Calculated properties

When Mg on B's site next to a vacancy of B in BN (F-43m) is calculated with hybrid DFT (HSE06) (remark: Mg_B–v_B(0) can rearrange into a lower defect; Mg_B–v_B can rearrange into a lower defect), the binding energy E_b (positive = bound) for Mg_B⁰ + V_B⁰ -> (Mg_B–V_B)⁰ is 1.27 eV.

We ran DFT (r2SCAN) on Ru4PtAl5 (P4/mmm, no. 123) and found that its ΔE_f is -0.83 eV per atom.

We ran DFT (r2SCAN) on a C atom occupying a Si lattice site in beta-silicon nitride (remark: C_Si(-4) can rearrange into a lower defect; some electrons of C_Si(-4) may be the host's own; C_Si(-4) may not be converged) and found that its charge-state transition level (2-/4-) referenced to the VBM is 4.72 eV.

We ran DFT (r2SCAN) on Ta4Nb3Mn (P4/mmm, no. 123) and found that its DOS at E_F with SOC is 1.04 per eV per atom and its cohesive energy with SOC is 6.53 eV per atom.

We ran r2SCAN shifted to the HSE06 gap on AgCrZrS4 (Imma, no. 74) and found that its RI (long-wavelength limit) is 2.97, its high-frequency dielectric constant ε_∞ is 8.80, its real refractive index (589 nm) is 3.54, its zero-frequency electronic birefringence Δn(0) is 0.038, its Δn at 589 nm is 0.147 and its direct-transition absorption onset at α = 1 × 10⁴ cm⁻¹ is 1.50 eV.

When Ca2YNpO6 (R3, no. 146) is calculated with DFT (r2SCAN), the hole effective mass in the ab plane is 38 m₀ and the m_h* (∥ c) is 31 m₀.

When Mg2ZnCdSn2O8 (Imm2) is calculated with DFT-PBEsol, the min. optical phonon freq. at Γ (imag. as negative) is 110.9 cm^-1, the relative permittivity ε_r (electronic contribution, averaged over directions) is 4.181 and the direction-averaged n(0) is 2.045.

When the (100) face of ditellurium pentoxide (Te2O5) (P21, no. 4) (outermost layer O, subsurface O, from the bulk band edges) is calculated with hybrid DFT (HSE06), the E_vac − E_CBM is 6.32 eV.

When cesium magnesium phosphate (CsMgPO4) (Pnma, no. 62) is calculated with DFT (r2SCAN), the E above hull is 0.0 meV/atom, the E_coh is 5.18 eV per atom and the mass per unit volume is 3.49 g/cm3.

We ran HSE06+SOC on an Al0.5625Ga0.4375As/Al0.8125Ga0.1875As heterostructure on a (110) GaAs substrate and found that its CBM of Al0.8125Ga0.1875As relative to Al0.5625Ga0.4375As is -0.130 eV, its VBM of Al0.5625Ga0.4375As relative to Al0.8125Ga0.1875As is 0.148 eV, its calculated energy gap of Al0.5625Ga0.4375As is 1.943 eV and its calculated energy gap of Al0.8125Ga0.1875As is 1.961 eV.

We ran DFT (r2SCAN) on Hf2Zr3N4 (P-3m1, no. 164) and found that its Hf 5d partial density of states at the Fermi level per eV per Hf atom is 0.30, its Zr 4d partial density of states at the Fermi level per eV per Zr atom is 0.86 and its N 2p partial density of states at the Fermi level per eV per N atom is 0.11.

We ran DFT (LDA) on Mg2TiAl (F222, no. 22) (remark: doubtful: it relaxed to a cell whose proportions differ from the given one's by over 8%) and found that its volume per atom is 18.1 Å³/atom.

When NbMoCN (R3m, no. 160) is calculated with DFT (LDA), the average DOS within approximately ±0.2 eV of the Fermi level is 0.410 states/eV per atom and the mean Fermi speed is 5.107 10⁵ m/s.

When Fe2Rh3Pt2 (Cmmm, no. 65) is calculated with DFT (r2SCAN), the product of resistivity and electron mean free path along the least favourable axis is 32.8 ×10⁻¹⁶ Ω m².

We ran DFT (r2SCAN) on CrAlB (Cmcm, no. 63) (remark: metallic, and in good metals electrons carry most of the heat) and found that its bulk modulus divided by modulus of rigidity is 1.29, its P-wave velocity V_P is 9.23 km/s, its shear sound velocity is 5.70 km/s, its average sound velocity is 6.29 km/s, its Θ_D is 865 K and its minimum phonon thermal conductivity is 2.5 W m-1 K-1.

We ran r2SCAN and r2SCAN+rVV10 on Ag2CdSnS4 (Pc) (remark: signs depend on the cell's orientation) and found that its electro-optical coefficient r51 is -0.97 pm/V, its electro-optical coefficient r13 is -0.90 pm/V, its electro-optical coefficient r42 is 0.82 pm/V and its electro-optical coefficient r33 is -0.11 pm/V.